DFT results

1. WTaNbRu3 [P4mm]: PBEsol bulk modulus 259 GPa
2. NbH [Cccm]: r2SCAN resistivity rise at 300 K 0.38 % per K, resistivity at 77 K 1.2 μΩ cm, resistivity of 8nm wire along best of three axes at 300 K 21 μΩ cm, current weighted mean free path at 300 K 14 nm, Drude lifetime at 300 K 16 fs, electronic thermal conductivity by Wiedemann Franz at 300 K 79 W/(m K)